Computed values

C15 Pt2Ho | PET-OMat (a learned potential that was trained on PBE), at its own relaxed structure and not DFT's | unit cell volume: 450.5 Å³ | number of formula units Z: 8 | volume per atom: 18.77 Å³